{"formula": "TiCoAl5", "sg": "P4/mmm", "xc": "r2SCAN", "E_f [eV per atom]": -0.42}
{"formula": "NbZrInAl", "sg": "P4mm", "xc": "HSE06", "E_f [eV per atom]": -0.33}